Simulation summary

| formula | symmetry | functional | result |
|---|---|---|---|
| Sc2IrZn | Fm-3m, cubic | r²SCAN | average Bader volume of Sc 10.6 Å^3; average Bader volume of Ir 29.6 Å^3; average Bader volume of Zn 18.6 Å^3 |
| hafnium diarsenide (HfAs2) | Pnma, orthorhombic | rev-vdW-DF2 | magnetic moment 0.00 μB/atom |